At the HSE12 level, hexagonal AgCuIn<sub>2</sub> (P-6m2, no. 187) shows an atomic volume of 20 Å3/atom.
According to DFT (r2SCAN), ScTi3Rh4 (P4/mmm) has a Sc 3d projected DOS at the Fermi level (states/eV per Sc atom) of 0.59, a Ti 3d projected DOS at the Fermi level (states/eV per Ti atom) of 1.42 and a Rh 4d projected DOS at the Fermi level (states/eV per Rh atom) of 0.58.
According to DFT (PBEsol), Mn2PtSn (F-43m) (remark: not the ground state) has a minimum optical phonon frequency ω<sub>min</sub> at the Γ point (imaginary modes negative) of 146.8 1/cm.
According to r²SCAN+rVV10, monoclinic Cs<sub>4</sub>RuO<sub>4</sub> (C2/m, no. 12) has an rms vibrational amplitude of cesium along a single axis at T = 298 K of 0.137 Å, an rms vibrational amplitude of ruthenium along a single axis at T = 298 K of 0.105 Å and an rms vibrational amplitude of oxygen along a single axis at T = 298 K of 0.150 Å.
At the r²SCAN+rVV10 level, rhombohedral In<sub>2</sub>TeS<sub>2</sub> (R3m, no. 160) shows a net spin moment of 0.0 μB per atom.
According to CAM-B3LYP, ScTlGeBr6 (No. 149) (on the lattice of ScTlGeCl6) has a calculated E<sub>gap</sub> of 5.8 eV.
According to r²SCAN+U, monoclinic VOF<sub>2</sub> (C2, no. 5) has an energy above hull (E<sub>hull</sub>) of 21 meV/atom and a density of 3.49 g cm⁻³. In experiments on VOF2 (phase not stated), the density is 3.396 g/cm³ (293 K, pycnometry).
At the r²SCAN+rVV10 level, monoclinic Bi<sub>4</sub>MnTe<sub>7</sub> (C2/m, no. 12) shows a formation energy from the elements of -0.3 eV per atom.
At the r²SCAN+U level, orthorhombic LaCoB<sub>3</sub>O<sub>7</sub> (Cmme, no. 67) shows a B/G ratio of 1.76, a v<sub>l</sub> of 8.37 km s⁻¹, a transverse elastic wave velocity v<sub>t</sub> of 4.75 km s⁻¹, a mean sound speed of 5.29 km s⁻¹, a Debye temperature T<sub>D</sub> of 750 K and a minimum lattice thermal conductivity of 2.3 W/(m·K).
At the DFT (r2SCAN) level, tetragonal Zr<sub>3</sub>Fe<sub>2</sub> (P4/mmm, no. 123) shows a maximum sphere-projected spin moment of 1.66 μ_B.
At the DFT (r2SCAN) level, Sr2Pd3PtAl4 (P-4m2) shows a formation energy from the elements of -0.8 eV per atom.
At the r²SCAN+rVV10 with HSE06 band edges level, a neodymium-for-strontium substitution in orthorhombic Sr<sub>3</sub>AlAs<sub>3</sub> (Cmce, no. 64) (site 16g at 0.18 0.19 0.87, in the growth that favours it most) (remark: further charges may be stable) shows an E<sub>form</sub> at the VBM (q = +1) of -0.33 eV and an E<sub>form</sub> at the VBM (q = -1) of 3.03 eV.
According to DFT (r2SCAN), tetragonal Zr<sub>2</sub>MoGa (P4/mmm, no. 123) has a Zr 4d PDOS per atom integrated over occupied states of 3.0, an occupied Zr 4d band center relative to the Fermi level of -1.72 eV, a Mo 4d PDOS per atom integrated over occupied states of 5.4, an occupied Mo 4d band center relative to the Fermi level of -1.49 eV, a Ga 4s PDOS per atom integrated over occupied states of 1.1 and an occupied Ga 4s band center relative to the Fermi level of -6.60 eV.
According to DFT (PBEsol), trigonal InSnSb (P3m1, no. 156) has a minimum optical phonon frequency ω<sub>min</sub> at the Γ point (imaginary modes negative) of 85.06 1/cm.
According to DFT (r2SCAN), trigonal YPt<sub>2</sub>ZnGa<sub>2</sub> (P-3m1, no. 164) has a Drude plasma frequency of 5.90 eV, a √⟨v_F²⟩ of 7.84 ×10⁵ m/s, an interconnect figure of merit ρλ of 11.7 ×10⁻¹⁶ Ω m², a plasma frequency along the direction where it is lowest of 4.51 eV, a maximum plasma frequency of 6.49 eV and a resistivity scaling figure of merit ρλ for the best axis of 10.2 ×10⁻¹⁶ Ω m².
At the r²SCAN+U level, monoclinic Sr<sub>2</sub>NiPoO<sub>6</sub> (C2/m, no. 12) shows an energy above hull (E<sub>hull</sub>) of 0.0 meV/atom, a density of 6.78 g cm⁻³ and a formation energy E<sub>f</sub> calculated with spin–orbit coupling (SOC) of -1.919 eV per atom.
At the DFT (PBEsol) level, tetragonal Ti<sub>5</sub>Zn (P4/mmm, no. 123) shows a formation energy from the elements of -0.1 eV per atom.
At the hybrid DFT (HSE06) level, orthorhombic B<sub>5</sub>N<sub>3</sub>P<sub>2</sub> (Imm2, no. 44) shows a calculated width of the largest electronic gap close to E<sub>F</sub> of 0.940 eV and a calculated gap between the highest occupied and lowest unoccupied levels of 0.940 eV.
According to DFT (r2SCAN), trigonal Ru<sub>2</sub>Pt (P-3m1, no. 164) has a reflectance (λ = 450 nm) of 74 %, a reflectance (λ = 550 nm) of 79 %, a reflectance (λ = 633 nm) of 81 % and a reflectance (λ = 650 nm) of 81 %.
According to r²SCAN shifted to the HSE06 gap, SnV3S6 (P63/mcm) has a long-wavelength limit of the optical refractive index n<sub>∞</sub> of 4.21, a high-frequency dielectric constant ε<sub>∞</sub> of 17.7, a n at 589 nm of 3.32, a long-wavelength birefringence of 0.427, a Δn(589 nm) of 0.410 and an energy at which direct absorption first reaches 1 per micrometre of 0.58 eV.
According to DFT (r2SCAN), EuTiV2O8 (C2) has an electronic DOS at the Fermi energy of 0.52 per eV per atom.
According to r²SCAN+rVV10, orthorhombic Rb<sub>2</sub>PdS<sub>2</sub> (Immm, no. 71) has an average volume of rubidium atoms by Bader partitioning of 26.1 Å³, an average volume of palladium atoms by Bader partitioning of 21.0 Å³ and an average volume of sulfur atoms by Bader partitioning of 28.0 Å³.
According to r²SCAN+rVV10 and r²SCAN, orthorhombic SrI<sub>2</sub> (Pnma, no. 62) has a band center of the strongest IR absorption of 111 1/cm, an intensity of the strongest IR band of 82.8 km/mol, a total intensity of the IR-active modes of 260 km/mol and a highest polar LO phonon frequency of 153 1/cm.
According to hybrid DFT (HSE06), the (210) surface of antiperovskite Ca3SnO (Pm-3m) (ending in half a plane of CaSn over Ca2O, from the bulk band edges) has a surface electron affinity χ of 2.7 eV.